DFT results

FeSi2 [Cmce] by r²SCAN => minimum matching area on Si(001) within 2% lattice mismatch 59 Å², in-plane strain for the best simple epitaxial match to the silicon (001) substrate 0.7 %